According to r²SCAN+U, EuAl2As2O7 (#155) has a mean Eu spin magnetic moment including the spin polarization it induces of 6.99 μ_B.